Computed values

Formula; Space group; Case; Theory; Result
elemental silicon; Imma; -; r2SCAN meta-GGA; "3p orbital population per Si atom (occupied states) 2.8; occupied Si 3p band center relative to the valence band maximum -3.38 eV"
AlLaZn12; Fm-3c; spin-orbit: if heavy; r2SCAN meta-GGA; r2SCAN square-wire resistivity ρ (w = 8 nm, T = 300 K, any SOC correction included) 52.7 μΩ·cm
Cs3S4V; Pnma; -; r2SCAN+rVV10; "principal EFG component V_zz at the V site -0.59 ×10²¹ V/m²; asymmetry parameter η of the V EFG tensor 0.55; V quadrupolar coupling magnitude 0.746 MHz; maximum vanadium nuclear quadrupole resonance (NQR) frequency 0.155 MHz"
ordered Na1.5Li0.5NpS3; C2/m; -; HSE06 hybrid DFT; computed lowest direct bandgap 2.57 eV
Ba2C6MgN6O6; R-3; -; diffusion Monte Carlo on cohesion (with LDA's fixed nodes); DMC cohesive energy 5.87 eV atom⁻¹
lithium hexahydridoplatinate(IV); Fm-3m; (111) facet, film thickness 7.6 Å; r2SCAN meta-GGA; surface electron affinity 2.61 eV
In3Mg2Sn3; Pmmm; -; r2SCAN meta-GGA; "elastic stiffness C11 64.4 GPa; elastic stiffness C12 39.0 GPa; elastic stiffness C13 43.0 GPa; elastic stiffness C22 56.8 GPa; elastic stiffness C23 38.2 GPa; elastic stiffness C33 64.7 GPa"
Ba3Sc2Bi4; C2/m; -; r2SCAN+rVV10; "effective hole mass 5° away from the [10−1] direction 0.57 m_0; m_h* along b 0.98 m_0; effective hole mass 20° away from the [101] direction 1.5 m_0"
LiMnSb; P4/nmm; -; r2SCAN meta-GGA; CBM effective mass 0.73 m_0
niobium indium carbide MAX phase; P63/mmc; -; r2SCAN meta-GGA; phonon energy at 50% accumulation of the 77 K electrical resistivity 20 meV
Ge2SnY2; P4/mbm; -; r2SCAN meta-GGA; "average net Bader charge per Y atom 1.60 e; average net Bader charge per Sn atom -0.56 e; average net Bader charge per Ge atom -1.33 e"
GeMnTe4Tl2; I-42m; evaluated at temperature T = 300 K; r2SCAN+rVV10; "cubic anharmonic force as a percentage of the harmonic force at classical thermal displacements 22; four-phonon percentage of the total scattering rate of heat-carrying phonons 29; coherence contribution to lattice thermal conductivity in percent 21"